Calculated properties

[r²SCAN+rVV10] Ba2PaAs3 (C2/m): CBM effective mass = 0.71 m0
[PET-OMat-S (machine-learned potential)] PdNi8 (I4/mmm): enthalpy of formation = 0.02 eV/atom
[r²SCAN with HSE06 band edges] BaB2Se6 (Cmce), Se vacancy, site 16g at 0.21 0.19 0.59 (remark: further charges may be stable): unpaired electron number in the q = +1 state = 1, unpaired electron number in the q = 0 state = 0.00
[DFT (PBEsol)] Cd2MgS3 (#156), Bi dopant on a S site (site 1 of 6), 1-in-18 replacement: total spin moment m_s of the cell = 1 μB, maximum atom-resolved spin moment = 0.329 μB
[r²SCAN+rVV10 with HSE06 band edges] film of Pt(111) on NbO2(101) (remark: this method failed a lab check: a barrier's change between two metals on one substrate): electron injection barrier = 0.35 eV, hole injection barrier = 1.17 eV
[r2SCAN meta-GGA] Mn6RuIr (P4/m): Mn spin moment magnitude (with SOC) = 3.62 μB
[r²SCAN + SOC] GaFeNb (#74): orbital moment of Fe for a-axis magnetisation = 0.066 μB, orbital moment μ_L of Fe for b-axis magnetisation = 0.055 μB
[HSEsol] LaTaAs (P4/nmm) (remark: doubtful): electronic density of states near the Fermi level (within about 0.2 eV) = 0.675 states/eV per atom
[r2SCAN meta-GGA] ScNiPdAl (F-43m): CIE 1976 lightness = 69, a* coordinate in CIELAB color space = 8, CIELAB b* = -4, chroma (C*_ab) = 9
[r²SCAN+rVV10] Bi3Y (#25): Y-site V_zz = -0.86 ×10²¹ V/m², Y-site field-gradient asymmetry parameter = 0.51
[r2SCAN meta-GGA] Ga11NiLa (#12): Ga 4s PDOS per atom integrated over occupied states = 1.1, occupied Ga 4s band center relative to the Fermi level = -5.98 eV, Ga 4p PDOS per atom integrated over occupied states = 1.9, occupied Ga 4p band center relative to the Fermi level = -4.29 eV
[r2SCAN meta-GGA] RhCs2F6 (#139): volume = 20.3 Å³ per atom
[r2SCAN meta-GGA] CuSr2Te2F2 (#115): distance between the nearest strontium and fluorine atoms = 2.49 Å, distance between the nearest copper and tellurium atoms = 2.57 Å
[r²SCAN+rVV10] CuCs2PS4 (#70): occupied S 3p band center relative to the valence band maximum = -3.30 eV
[r2SCAN meta-GGA] Ni3AgZn4 (R-3m): volume = 12.6 Å³ per atom
[r2SCAN meta-GGA] Pd2RbO3 (#166), for T = 600 K: median speed of heat-carrying phonons along the highest-κ direction = 1.9 km s⁻¹, median τ_ph (heat carriers, highest-κ direction) = 3.2 ps